Calculated properties

TiV3Se8 (space group R-3m, rhombohedral) by r²SCAN+rVV10 => nearest neighbours (V–Se) 2.50 Å, nearest neighbours (Ti–Se) 2.53 Å
Ag2Sn3Se8 (space group C2/m, monoclinic) by r²SCAN+rVV10 => nearest neighbours (Ag–Se) 2.62 Å, nearest neighbours (Sn–Se) 2.63 Å
C12H8N2O4S (space group C2/c, monoclinic) by r²SCAN+rVV10 => nearest neighbours (C–H) 1.08 Å, nearest neighbours (O–N) 1.23 Å, nearest neighbours (C–C) 1.38 Å, nearest neighbours (C–S) 1.76 Å
LaCoGa (space group C2/m, monoclinic) by r²SCAN => nearest neighbours (Co–Ga) 2.44 Å, nearest neighbours (La–Co) 2.46 Å
HfZrFe10 (space group Pmmm, orthorhombic) by r²SCAN => nearest neighbours (Fe–Fe) 2.43 Å, nearest neighbours (Hf–Fe) 2.82 Å, nearest neighbours (Zr–Fe) 2.83 Å
CaCoNi (space group Imma, orthorhombic) by r²SCAN => nearest neighbours (Co–Co) 2.44 Å, nearest neighbours (Co–Ni) 2.56 Å, nearest neighbours (Ca–Ni) 2.91 Å
BaBiO(AsO4) (space group C2/m, monoclinic) by r²SCAN => nearest neighbours (As–O) 1.67 Å, nearest neighbours (Bi–O) 2.13 Å, nearest neighbours (Ba–O) 2.65 Å
Na2CuPd2O6 (space group C2/m, monoclinic) by r²SCAN+U => nearest neighbours (Cu–O) 1.95 Å, nearest neighbours (Pd–O) 2.00 Å, nearest neighbours (Na–O) 2.36 Å
Fr3RbTe2 (space group P-4m2) by r²SCAN+rVV10 => nearest neighbours (Fr–Te) 3.81 Å, nearest neighbours (Rb–Te) 3.81 Å
BaS (space group Pm-3m) by r²SCAN+rVV10 => nearest neighbours (Ba–S) 3.30 Å
Rb4Ba2SnP4 (space group Cc, monoclinic) by r²SCAN+rVV10 => nearest neighbours (Sn–P) 2.53 Å, nearest neighbours (Ba–P) 3.21 Å, nearest neighbours (Rb–P) 3.30 Å
Ba2ZnH6 (space group Fm-3m, cubic) by r²SCAN => nearest neighbours (Zn–H) 1.82 Å, nearest neighbours (Ba–H) 2.81 Å